First-principles data

* monoclinic SrSbO2F in P21/m, No. 11, T = 300 K: r2SCAN median speed (heat carriers along the best direction) 2.1 km/s, median lifetime (heat carriers along the best direction) 3.4 ps
* rhombohedral Ga4CdAs4Se in R3m, No. 160, T = 300 K: r2SCAN median speed (heat carriers along the best direction) 1.6 km/s, median lifetime (heat carriers along the best direction) 25 ps